{"formula": "cubic ScHfIrCu", "sg": "F-43m, no. 216", "xc": "DFT (r2SCAN)", "D(EF) with spin-orbit interaction [per eV per atom]": 0.65, "E_coh with spin-orbit coupling [eV/atom]": 5.77}
{"formula": "trigonal HfZrN", "sg": "P3m1, no. 156", "xc": "DFT (r2SCAN)", "D(EF) with spin-orbit interaction [per eV per atom]": 0.83, "E_coh with spin-orbit coupling [eV/atom]": 6.82}
{"formula": "monoclinic Ga5Sn2", "sg": "C2/m, no. 12", "xc": "DFT (r2SCAN)", "D(EF) with spin-orbit interaction [per eV per atom]": 0.37}
{"formula": "monoclinic FeCo2Pt6", "sg": "C2/m, no. 12", "xc": "DFT (r2SCAN)", "D(EF) with spin-orbit interaction [per eV per atom]": 0.68, "E_coh with spin-orbit coupling [eV/atom]": 5.14}
{"formula": "orthorhombic YMnSn2", "sg": "Pbam, no. 55", "xc": "DFT (r2SCAN)", "D(EF) with spin-orbit interaction [per eV per atom]": 0.45}
{"formula": "orthorhombic Sr6SnGe2", "sg": "Immm, no. 71", "xc": "DFT (r2SCAN)", "D(EF) with spin-orbit interaction [per eV per atom]": 0.18}
{"formula": "CoPd2Te2", "sg": "Ibam", "xc": "DFT (r2SCAN)", "D(EF) with spin-orbit interaction [per eV per atom]": 0.39}
{"formula": "tetragonal CaPdAuGe", "sg": "P4/nmm, no. 129", "xc": "DFT (r2SCAN)", "D(EF) with spin-orbit interaction [per eV per atom]": 0.46}
{"formula": "tetragonal La8Sn5P", "sg": "I-4, no. 82", "xc": "DFT (r2SCAN)", "D(EF) with spin-orbit interaction [per eV per atom]": 0.81}
{"formula": "SrPt2In2", "sg": "I4/mmm", "xc": "DFT (r2SCAN)", "D(EF) with spin-orbit interaction [per eV per atom]": 0.50}
{"formula": "monoclinic Ga3Sn4", "sg": "C2/m, no. 12", "xc": "DFT (r2SCAN)", "D(EF) with spin-orbit interaction [per eV per atom]": 0.45}
{"formula": "HfNiRh2", "sg": "P4/mmm", "xc": "DFT (r2SCAN)", "D(EF) with spin-orbit interaction [per eV per atom]": 0.78, "E_coh with spin-orbit coupling [eV/atom]": 5.97}
{"formula": "orthorhombic Cu3SbTe4", "sg": "Pmn21, no. 31", "xc": "r2SCAN+rVV10", "D(EF) with spin-orbit interaction [per eV per atom]": 0.35}
{"formula": "Pd9InSb2", "sg": "P4/mmm", "xc": "DFT (r2SCAN)", "D(EF) with spin-orbit interaction [per eV per atom]": 0.34}
{"formula": "LaIr2Si", "sg": "Cmcm", "xc": "DFT (r2SCAN)", "D(EF) with spin-orbit interaction [per eV per atom]": 0.48, "E_coh with spin-orbit coupling [eV/atom]": 6.37}
{"formula": "hexagonal Zr2CSb", "sg": "P63/mmc, no. 194", "xc": "DFT (r2SCAN)", "D(EF) with spin-orbit interaction [per eV per atom]": 0.50}
{"formula": "hexagonal Ca2Zn6Sn3", "sg": "P-62m, no. 189", "xc": "DFT (r2SCAN)", "D(EF) with spin-orbit interaction [per eV per atom]": 0.22}
{"formula": "orthorhombic Pd2PtZn4", "sg": "Cmmm, no. 65", "xc": "DFT (r2SCAN)", "D(EF) with spin-orbit interaction [per eV per atom]": 0.29}